According to PET-OMat-S (machine-learned potential), Ti2MoCo3Si3 [Amm2] has a cell volume of 231.4 Å³ and a number of atoms in the cell of 18. At the DFT-PBEsol level, dhcp aluminium [P63/mmc, No. 194] shows a cell volume of 65.19 Å³ and a number of atoms in the cell of 4. At the DFT-r2SCAN level, NaCaGaH6 [F-43m, No. 216] shows a cell volume of 360.7 Å³ and a number of formula units Z of 4. At the revPBE level, geikielite (MgTiO3) [R-3] shows a cell volume (hexagonal axes) of 322.5 Å³ and a number of formula units Z of 6. At the EAM (force field) level, W3Mo2 [R-3m] shows a cell volume (hexagonal axes) of 238.4 Å³ and a number of formula units Z of 3. According to r2SCAN+rVV10, TlCuMn2Te3 [Cmme, No. 67] has a cell volume (Z = 4) of 768.0 Å³ and a volume per atom of 27.43 Å³. At the SevenNet-l3i5 (machine-learned potential) level, CaCo2SiGe [I4mm, No. 107] shows a cell volume of 156.3 Å³ and a number of atoms in the cell of 10. According to DFT-PBEsol, TiNiGe half-Heusler has a cell volume (Z = 4) of 174.9 Å³ and a volume per atom of 14.58 Å³. According to PET-MAD-S 1.6 (machine-learned potential), In2AlS4 [I-4, No. 82] has a cell volume (14 atoms) of 359.0 Å³. According to PET-OMat-S (machine-learned potential), Pd3Au3Ag3InSn5 [R3, No. 146] has a cell volume (hexagonal axes, Z = 3) of 951.4 Å³ and a volume per atom of 21.14 Å³. According to DFT-r2SCAN, MgHf2O5 [Cmcm] has a cell volume (Z = 4) of 423.7 Å³. At the r2SCAN+rVV10 level, Cs6HfTeF8 [Fm-3m, No. 225] shows a cell volume (Z = 4) of 1679 Å³.